{"compound": "Pm-3m HoRh(110) on F-43m GaSb(110)", "method": "r²SCAN+rVV10", "shortest interatomic distance across the interface [Å]": 2.49, "interfacial dipole shift [eV]": -0.68}
{"compound": "PdSnF6", "space_group": "R-3", "method": "DFT-r2SCAN", "C11 [GPa]": 46.1, "C12 [GPa]": 1.1, "C13 [GPa]": 25.2, "C33 [GPa]": 63.7, "C44 [GPa]": 38.3, "C14 [GPa]": -17.9}
{"compound": "Sr2Au5Ge3 (strontium gold germanide)", "space_group": "Ibam", "method": "DFT-r2SCAN", "average volume per atom [A^3/atom]": 21.8}
{"compound": "Zn3Ga2Se6 (zinc gallium selenide)", "space_group": "R3", "system": "under uniaxial strain of -1% in the [0001] direction", "method": "DFT-r2SCAN", "ε(0)": 9.6}
{"compound": "YNpAs2 (yttrium neptunium arsenide)", "space_group": "P4/mmm", "method": "DFT-r2SCAN", "bare plasma frequency ωpl [eV]": 1.71, "rms electron group velocity at EF [×10⁵ m/s]": 4.19, "λ × ρ0 [×10⁻¹⁶ Ω m²]": 74.1, "plasma frequency along the direction where it is lowest [eV]": 1.66, "ħω_p (max) [eV]": 1.74, "resistivity–mean free path product along the best axis [×10⁻¹⁶ Ω m²]": 69.5}
{"compound": "Co4FePtNi12 intermetallic", "space_group": "P-1", "system": "under uniaxial strain of -1% in the [100] direction", "method": "DFT-HSE06", "DOS near EF (about ±0.4 eV) [states/eV per atom]": 0.265, "electron spin polarization in an energy window around EF [%]": -20.74, "highest spin moment of any atom [μB]": 3.337}
{"compound": "Ni2(PO4)F", "space_group": "P21/c", "method": "DFT-r2SCAN", "B0 [GPa]": 91}
{"compound": "Cs2GaCrF6 (cesium gallium chromium fluoride)", "space_group": "Fm-3m", "method": "DFT-HSE06", "maximum magnitude of the atomic-sphere moment μ(Cr) [μB]": 2.45}